Computed values

Within r2SCAN, hexagonal SmMgIn (P-62m) is found to have a plasmonic figure of merit −ε′/ε″ at 633 nm of 0.05, a solar absorptance at zero transmittance of 41 %, a daylight transmission at 10 nm thickness of 20 %, a hyperbolic bandwidth of 0.00 eV and an avg. Im ε_inter for λ from 800 to 2500 nm of 36.